Calculated properties

r2SCAN predicts that tetragonal In2 Ni1 Sn4 Sr2 (I4/mmm, tetragonal) has a volume-normalized absorption cross section of a small nanosphere in water (400–700 nm) of 15 μm²/μm³ and a volume-normalized absorption cross section of a small nanosphere in water (700–1350 nm) of 3.7 μm²/μm³. r2SCAN+rVV10 gives orthorhombic Ge1 La2 Sb1 (Cmcm, orthorhombic) a volume-normalized absorption cross section of a small nanosphere in water (400–700 nm) of 12 μm²/μm³ and a volume-normalized absorption cross section of a small nanosphere in water (700–1350 nm) of 6.0 μm²/μm³. r2SCAN gives hexagonal As1 Ge3 La1 Rh6 (P6̄m2, hexagonal) a volume-normalized absorption cross section of a small nanosphere in water (400–700 nm) of 13 μm²/μm³ and a volume-normalized absorption cross section of a small nanosphere in water (700–1350 nm) of 4.3 μm²/μm³. r2SCAN gives orthorhombic Pd5 Rh1 Sn2 (Pbam, orthorhombic) a volume-normalized absorption cross section of a small nanosphere in water (400–700 nm) of 13 μm²/μm³ and a volume-normalized absorption cross section of a small nanosphere in water (700–1350 nm) of 2.7 μm²/μm³. r2SCAN predicts that Ta6RuRh5 (Immm) has a volume-normalized absorption cross section of a small nanosphere in water (400–700 nm) of 10 μm²/μm³ and a volume-normalized absorption cross section of a small nanosphere in water (700–1350 nm) of 6.4 μm²/μm³. r2SCAN predicts that Hf2Zr3In3 (Immm) has a volume-normalized absorption cross section of a small nanosphere in water (400–700 nm) of 15 μm²/μm³ and a volume-normalized absorption cross section of a small nanosphere in water (700–1350 nm) of 4.8 μm²/μm³. r2SCAN predicts that orthorhombic In3 Mg2 Sn3 (Pmmm, orthorhombic) has a volume-normalized absorption cross section of a small nanosphere in water (400–700 nm) of 5.3 μm²/μm³ and a volume-normalized absorption cross section of a small nanosphere in water (700–1350 nm) of 1.3 μm²/μm³. r2SCAN predicts that rhombohedral Ag4 Al1 Ba1 Mg2 (R3̄m, rhombohedral) has a volume-normalized absorption cross section of a small nanosphere in water (400–700 nm) of 20 μm²/μm³ and a volume-normalized absorption cross section of a small nanosphere in water (700–1350 nm) of 4.3 μm²/μm³.